{"formula": "Ru₄Ni₂AlIn₅", "sg": "No. 139", "xc": "MACE-MPA-0 (machine-learned potential)", "unit-cell volume (24 atoms) [Å³]": 382.9}
{"formula": "Pd₂Cu₃In₂", "sg": "No. 12", "xc": "PBEsol", "unit-cell volume [Å³]": 207.6, "number of atoms in the cell": 14, "volume per atom [Å³]": 14.83}
{"formula": "Ge₃TeSe₂", "sg": "No. 156", "xc": "HSE06+D3", "unit cell volume (6 atoms) [Å³]": 146.9}
{"formula": "Y₃NiSn₃", "sg": "No. 12", "xc": "r²SCAN", "unit cell volume [Å³]": 685.2, "number of atoms in the cell": 28, "volume per atom [Å³]": 24.47}
{"formula": "A15 Nb₃Rh", "xc": "optPBE-vdW", "unit cell volume (8 atoms) [Å³]": 138.3}
{"formula": "FeScAlCrTe₆", "sg": "No. 163", "xc": "r²SCAN+rVV10", "conventional cell volume (Z = 2) [Å³]": 525.0}
{"formula": "Cu₇In", "sg": "No. 225", "xc": "MS1", "cell volume V (Z = 4) [Å³]": 399.4}
{"formula": "Pt6NiBi", "sg": "P4/mmm", "xc": "PET-OMat-S (machine-learned potential)", "unit cell volume [Å³]": 130.4, "number of formula units Z": 1}
{"formula": "kesterite Cu₂ZnGeS₄", "sg": "No. 82", "xc": "rev-vdW-DF2", "unit cell volume (Z = 2) [Å³]": 305.5}
{"formula": "Cd3Zn2S2Te3", "sg": "Imm2", "xc": "LDA", "volume of the conventional unit cell [Å³]": 540.3, "number of formula units Z": 2}
{"formula": "Er₆Ge₂SiS₁₄", "sg": "No. 143", "xc": "r²SCAN", "cell volume V [Å³]": 477.5, "number of atoms in the cell": 23, "volume per atom [Å³]": 20.76}
{"formula": "RbTlSe₂", "sg": "No. 119", "xc": "r²SCAN+rVV10", "conventional cell volume (Z = 2) [Å³]": 252.1}
{"formula": "PdMo₁₃S₂₆", "sg": "No. 2", "xc": "HSE06+D3", "unit cell volume [Å³]": 1368, "number of formula units Z": 2}
{"formula": "rhombohedral perovskite CsGeCl₃", "xc": "HSE06", "cell volume V (hexagonal axes) [Å³]": 510.1, "number of atoms in the cell": 15}
{"formula": "Ag2As2SnS6", "sg": "P-3", "xc": "PBE", "volume of the conventional unit cell (Z = 1) [Å³]": 269.4, "volume per atom [Å³]": 24.49}
{"formula": "TaIrCu2", "sg": "P4/mmm", "xc": "PBEsol", "unit cell volume (Z = 1) [Å³]": 55.01, "volume per atom [Å³]": 13.75}
{"formula": "HfRuRh₂In₂", "sg": "No. 156", "xc": "r²SCAN", "volume of the unit cell (Z = 1) [Å³]": 99.06}
{"formula": "ThGeSb", "sg": "P4/nmm", "xc": "r²SCAN", "unit cell volume (6 atoms) [Å³]": 163.8, "volume per atom [Å³]": 27.30}
{"formula": "IrIn₂", "sg": "No. 225", "xc": "BEEF-vdW", "unit-cell volume (Z = 4) [Å³]": 269.4}
{"formula": "cubic LaAlO3", "sg": "Pm-3m", "xc": "HSE06", "unit cell volume [Å³]": 53.86, "number of formula units Z": 1}
{"formula": "Au₄InSnSb₂", "sg": "No. 139", "xc": "r²SCAN", "cell volume V [Å³]": 369.3, "number of formula units Z": 2}
{"formula": "Sc4S", "sg": "R-3m", "xc": "r²SCAN", "unit cell volume (hexagonal axes) [Å³]": 342.6, "number of atoms in the cell": 15, "volume per atom [Å³]": 22.84}
{"formula": "HfMn₃Fe₃Si₆", "sg": "No. 3", "xc": "PBEsol", "remark": "not the ground state", "conventional cell volume [Å³]": 157.9, "number of formula units Z": 1, "volume per atom [Å³]": 12.14}
{"formula": "EuSr₂Al₂As₄", "sg": "No. 15", "xc": "PBE+U", "cell volume V (Z = 4) [Å³]": 981.4, "volume per atom [Å³]": 27.26}